Simulation summary

| crystal | symmetry | case | theory | min. optical phonon freq. at Γ (imag. as negative) [cm⁻¹] |
|---|---|---|---|---|
| Ti3Sn2S5Se5 | #156 | at 6 gigapascals | rVV10 | 23.02 |
| Sr2GaO4 | #139 | - | HSE06 | 106.3 |
| TiRh5 | #65 | - | PET-MAD-S 1.6 (machine-learned potential) | 130.8 |
| YNi3Cu2 | #191 | - | r²SCAN | 62.66 |
| hafnium disulphide | #166 | - | r2SCAN+rVV10 | 155.3 |
| CrCuTe4 | #10 | under biaxial strain of +3% in the (100) plane, other dimensions fixed | PBEsol | 48.49 |
| MgCd3SeTe3 | R3m | - | r²SCAN | 24.74 |
| Co7Ga3 | C2/m | - | PBEsol | 99.24 |